When Ag2CdSiTe4 (space group I-42m, no. 121) is calculated with r2SCAN+rVV10, harmonic, at constant volume, the constant-volume heat capacity at 298 K (r2SCAN, harmonic approximation) is 191.2 J/(mol K).